First-principles data

Within r2SCAN+rVV10, amorphous Si29Ge23S24Se24 (remark: a learned potential made the glass; this method failed its lab check; its conductivities tend to be low) is found to have a Allen-Feldman thermal conductivity at 300 K of 0.214 W/(m K) and a thermal diffusivity at 300 K of 0.153 mm²/s.
amorphous 75TiO2-25Ta2O5 (mol%) was studied in r2SCAN+rVV10 (remark: a learned potential made the glass; this method failed its lab check; its conductivities tend to be low), where its Allen-Feldman thermal conductivity at 300 K equals 0.865 W/(m K) and its thermal diffusivity at 300 K equals 0.357 mm²/s.